First-principles data

PET-MAD-S 1.6 (machine-learned potential) predicts that ordered MoSb$_{0.5}$P$_{0.5}$ [P-6m2, No. 187] has a c$_{44}$ of 136.8 GPa, a Hill-averaged Poisson ratio of 0.239, a polycrystalline P-wave velocity of 6.042 km s⁻¹, a transverse wave speed c$_T$ in a polycrystalline solid of 3.540 km s⁻¹ and a Θ$_D$ (elastic) of 456.0 K.
PBE0 gives zinc-blende InP [F-43m] a calculated E$_g$ of 2.2 eV. Measurements on InP (F-43m) find a band gap of 1.34 eV (zincblende, 300 K, direct).